Calculated properties

According to r2SCAN+D4, GaBNAs (space group P-6m2, no. 187) has a cell volume (4 atoms) of 70.07 Å³.

According to r2SCAN, Ba3YMg4 (space group P4/mmm, no. 123) has a cell volume (Z = 1) of 300.8 Å³ and a volume per atom of 37.60 Å³.

According to r2SCAN, Y5As4Te (space group Immm, no. 71) has a cell volume (20 atoms) of 511.6 Å³ and a volume per atom of 25.58 Å³.

At the r2SCAN+U level, Rb2NpO2F4 (space group C2/m, no. 12) shows a cell volume of 321.7 Å³ and a number of formula units Z of 2.

According to r2SCAN+rVV10, PtAuSe4 (space group C2/m, no. 12) has a cell volume (Z = 2) of 247.2 Å³.

At the PET-OMAD-S (machine-learned potential) level, Be4SeTe3 (space group P-4m2, no. 115) shows a cell volume of 166.1 Å³, a number of formula units Z of 1 and a volume per atom of 20.76 Å³.

At the PBE level, HfZr3Si2N8 (space group Pm, no. 6) shows a cell volume of 204.4 Å³ and a number of atoms in the cell of 14.

At the WC level, NaInSi (space group P4/nmm, no. 129) shows a cell volume (Z = 2) of 147.4 Å³ and a volume per atom of 24.56 Å³.

At the revM06 level, CdHg3Se2Te2 (space group Cmm2, no. 35) shows a cell volume (16 atoms) of 515.9 Å³ and a volume per atom of 32.25 Å³.

At the r2SCAN level, Hf4Co2NiPt (space group Pm) shows a cell volume of 131.2 Å³ and a number of atoms in the cell of 8.

At the HISS level, BaAg2Sn2 (space group I4/mmm, no. 139) shows a cell volume (10 atoms) of 270.6 Å³.

At the r2SCAN level, SrAl2UO6 (space group Pmn21) shows a cell volume (20 atoms) of 212.6 Å³.

According to r2SCAN, ScZr4TiSi4 (space group P4/m, no. 83) has a cell volume (10 atoms) of 182.5 Å³.

At the PBEsol level, Ca2Fe3CoSi2P2 (space group C2, no. 5) shows a cell volume (20 atoms) of 282.9 Å³.

At the rigid-ion Morse (force field) level, anatase titanium(IV) oxide shows a cell volume of 137.0 Å³, a number of atoms in the cell of 12 and a volume per atom of 11.41 Å³.

According to r2SCAN, LiLaZrTiO6 (space group P2/m) has a cell volume (10 atoms) of 124.6 Å³.

At the SevenNet-l3i5 (machine-learned potential) level, RbSbF6 (rubidium hexafluoroantimonate) (space group R-3, no. 148) (remark: doubtful: it relaxed to a cell whose proportions differ from the given one's by over 8%) shows a cell volume (hexagonal axes, 24 atoms) of 528.8 Å³.

According to WC, Pd5PbP (space group P4/mmm) has a cell volume (Z = 1) of 111.0 Å³.

At the r2SCAN level, Fe3NiRh2 (space group Cmmm, no. 65) shows a cell volume (Z = 4) of 308.2 Å³.

According to PET-OMat-S (machine-learned potential), YGa4 (space group Imma, no. 74) has a cell volume of 386.5 Å³ and a number of atoms in the cell of 20.

According to r2SCAN, Nd3SiN3 (space group P2_1/m, no. 11) has a cell volume (Z = 2) of 236.7 Å³.

At the r2SCAN+rVV10 level, FrPrSe4 (space group P4/nbm) shows a cell volume (Z = 2) of 378.4 Å³.

According to HSE06, Pb3Pt7Se12 (space group Cm, no. 8) has a cell volume of 1119 Å³, a number of formula units Z of 2 and a volume per atom of 25.44 Å³.

At the r2SCAN level, Ni2WAl (space group Pm-3m, no. 221) shows a cell volume of 199.4 Å³, a number of formula units Z of 4 and a volume per atom of 12.46 Å³.